{"formula": "BiNi2TiO6", "sg": "R3", "xc": "r2SCAN+U+rVV10", "conventional cell volume (hexagonal axes, Z = 6) [Å³]": 666.0}